First-principles data

tetragonal Au4 Hf1 Y1 (P4/mmm, No. 123), (100)-oriented surface, half a plane of HfAu$_2$ termination above YAu$_2$
functional: r2SCAN
mean of the two principal surface stresses (tension positive): 0.7 N/m

tetragonal Ga3 In1 La2 Pd4 (P$\bar{4}$m2, No. 115), (112)-oriented surface, Ga termination above Pd
functional: r2SCAN
mean of the two principal surface stresses (tension positive): 0.8 N/m

Eu3Cu2Zn2P4 (P-3m1), (10-10) surface, ending in half a plane of Eu over CuZnP2
functional: r2SCAN
mean of the two principal surface stresses (tension positive): -0.1 N/m

orthorhombic La1 Sn2 (Cmmm, No. 65), (010)-oriented surface, Sn termination above La
functional: r2SCAN
mean of the two principal surface stresses (tension positive): -1.7 N/m

C10H12MnN2O6 (C2/c), (100) surface, ending in half a plane of H over H
functional: r2SCAN+rVV10
mean of the two principal surface stresses (tension positive): 0.1 N/m

orthorhombic Ga1 Pd2 U1 (Pnma, No. 62), (100)-oriented surface, U termination above Ga
functional: r2SCAN
mean of the two principal surface stresses (tension positive): 1.2 N/m

orthorhombic Hg1 Te2 Zn1 (Pmc2$_1$, No. 26), (010)-oriented surface, HgTe termination above Zn
functional: r2SCAN+rVV10
mean of the two principal surface stresses (tension positive): 0.3 N/m

SnI2 (C2/m), (001) surface, ending in half a plane of Sn over I
functional: r2SCAN+rVV10
mean of the two principal surface stresses (tension positive): 0.2 N/m

triclinic Cs1 Hg1 (P$\bar{1}$, No. 2), (100)-oriented surface, Cs termination above Cs and Hg
functional: r2SCAN
mean of the two principal surface stresses (tension positive): 0.2 N/m

tetragonal La2 Mg1 Ni2 (P4/mbm, No. 127), (201)-oriented surface, Ni termination above La
functional: r2SCAN
mean of the two principal surface stresses (tension positive): 0.3 N/m

rock-salt ScSb, (111)-oriented surface, half a plane of Sb termination above Sc
functional: r2SCAN+rVV10
mean of the two principal surface stresses (tension positive): 0.0 N/m

tetragonal Ba1 Pd2 Sb2 (P4/nmm, No. 129), (101)-oriented surface, half a plane of Ba termination above PdSb
functional: r2SCAN
mean of the two principal surface stresses (tension positive): 0.8 N/m

Ba2Cd2Sb3 (C2/m), (111) surface, ending in Ba over Cd
functional: r2SCAN+rVV10
mean of the two principal surface stresses (tension positive): 0.0 N/m

monoclinic Cs1 La1 O8 S2 (P2$_1$/c, No. 14), (100)-oriented surface, Cs termination above 2 O
functional: r2SCAN
mean of the two principal surface stresses (tension positive): 0.1 N/m

tetragonal La1 P1 Pd2 Sb1 (P4/nmm, No. 129), (101)-oriented surface, La termination above PdP
functional: r2SCAN
mean of the two principal surface stresses (tension positive): 0.5 N/m

SrS2 (I4/mcm), (100) surface, ending in S over Sr
functional: r2SCAN
mean of the two principal surface stresses (tension positive): 0.8 N/m

Mo6Co7 (R-3m), (01-12) surface, ending in Mo2Co2 over Co
functional: r2SCAN
mean of the two principal surface stresses (tension positive): 2.0 N/m

orthorhombic Er1 Ni1 Si3 (Cmmm, No. 65), (010)-oriented surface, 2 Si termination above Ni
functional: r2SCAN
mean of the two principal surface stresses (tension positive): 3.4 N/m

MoSi2-type Ti2Pd (I4/mmm), (103) surface, ending in Ti2Pd over Ti2Pd
functional: r2SCAN
mean of the two principal surface stresses (tension positive): 1.8 N/m

cubic Pd (Fm$\bar{3}$m, No. 225), (110)-oriented surface, half a plane of Pd termination above Pd
functional: r2SCAN
mean of the two principal surface stresses (tension positive): 1.8 N/m

trigonal Au2 Ba1 Mg1 Zn2 (P$\bar{3}$m1, No. 164), (01$\bar{1}$2)-oriented surface, Au termination above BaMgZn$_2$
functional: r2SCAN
mean of the two principal surface stresses (tension positive): 0.3 N/m

orthorhombic Ir2 Y1 Zr3 (Pmc2$_1$, No. 26), (010)-oriented surface, Y termination above ZrIr
functional: r2SCAN
mean of the two principal surface stresses (tension positive): 1.7 N/m

rhombohedral B9 N1 Zn1 (R$\bar{3}$m, No. 166), (10$\bar{1}$1)-oriented surface, 3 B termination above B
functional: r2SCAN
mean of the two principal surface stresses (tension positive): -0.2 N/m

monoclinic C2 O1 Ti3 (C2/m, No. 12), (001)-oriented surface, half a plane of CO$_2$ termination above 3 Ti
functional: r2SCAN
mean of the two principal surface stresses (tension positive): -0.7 N/m

monoclinic Fe1 Mn2 N8 Sr8 (C2/m, No. 12), (010)-oriented surface, Fe1 Mn2 N8 Sr8 termination above Fe1 Mn2 N8 Sr8
functional: r2SCAN
mean of the two principal surface stresses (tension positive): 0.9 N/m

eta2-CuAl (C2/m), (31-3) surface, ending in Al over CuAl
functional: r2SCAN
mean of the two principal surface stresses (tension positive): 1.7 N/m

hexagonal Ag1 Au1 S4 Y2 (P$\bar{6}$m2, No. 187), (0001)-oriented surface, half a plane of Ag termination above S
functional: r2SCAN+rVV10
mean of the two principal surface stresses (tension positive): 0.0 N/m

monoclinic Ge2 Se1 Te1 (Pm, No. 6), (010)-oriented surface, half a plane of GeSe termination above GeTe
functional: r2SCAN+rVV10
mean of the two principal surface stresses (tension positive): 0.3 N/m

cubic Ag2 In1 Mg1 (Fm$\bar{3}$m, No. 225), (100)-oriented surface, half a plane of Ag termination above MgIn
functional: r2SCAN
mean of the two principal surface stresses (tension positive): 0.6 N/m

monoclinic P2 S6 Sn2 (P2$_1$/c, No. 14), (011)-oriented surface, SnS termination above 2 S
functional: r2SCAN
mean of the two principal surface stresses (tension positive): 0.0 N/m

NbNi3 (Pmmn), (100) surface, ending in NbNi3 over NbNi3
functional: r2SCAN
mean of the two principal surface stresses (tension positive): 2.7 N/m

B31 MnP, (100)-oriented surface, half a plane of Mn termination above P
functional: r2SCAN
mean of the two principal surface stresses (tension positive): 0.9 N/m